First-principles data

B2 MgAg (Pm-3m) by vdW-DF-C09 → theoretical band gap 0.00 eV [experiment: band gap = 0 eV (metallic, no gap)]
Na2FeTeO6 (#5) by r2SCAN+U → theoretical band gap 0.38 eV
Cu-Al compound CuAl4 (#139) by WC → theoretical band gap 0.00 eV
aluminum antimonide (AlSb), +3% uniaxial deformation along [110] by GW (G0W0 from PBE) → theoretical band gap 1.42 eV [experiment: unstrained AlSb (zincblende, F-43m): band gap = 1.63 eV]